Simulation summary

Formula	Space group	System	Theory	Result
Dy₄Ba₃O₉	R32	-	DFT (r2SCAN)	stiffness matrix element C11 194 GPa; stiffness matrix element C12 88.7 GPa; stiffness matrix element C13 60.1 GPa; stiffness matrix element C33 215 GPa; stiffness matrix element C44 40.7 GPa; stiffness matrix element C14 -4.5 GPa
RuY₂Si	Amm2	-	DFT (r2SCAN)	stiffness matrix element C11 110 GPa; stiffness matrix element C12 72.7 GPa; stiffness matrix element C13 80.9 GPa; stiffness matrix element C22 139 GPa; stiffness matrix element C23 61.0 GPa; stiffness matrix element C33 119 GPa
PtNa₂S₂	Cmc2₁	at 300 K	DFT (r2SCAN)	frequency at 50% cumulative lattice thermal conductivity for 100 nm grains 67 cm^-1; frequency at 90% cumulative lattice thermal conductivity for 100 nm grains 134 cm^-1
BaPd9Ge2	I41/amd	-	DFT (r2SCAN)	5d-projected local density of states at the Fermi level per eV per barium atom 0.20; 4d-projected local density of states at the Fermi level per eV per palladium atom 0.25; 4s-projected local density of states at the Fermi level per eV per germanium atom 0.097; 4p-projected local density of states at the Fermi level per eV per germanium atom 0.29